Calculated properties

Within learned potential, on a structure that it relaxed and DFT didn't, the (0001) surface of Ti6ZnGa (P-6m2) is found to have an adsorption energy of CO by a learned potential, on a structure that it relaxed and DFT didn't of -3.07 eV.

The (100) surface of TlCu3S2 (C2/m) was studied in learned potential, on a structure that it relaxed and DFT didn't, where its adsorption energy of CO by a learned potential, on a structure that it relaxed and DFT didn't equals -0.17 eV.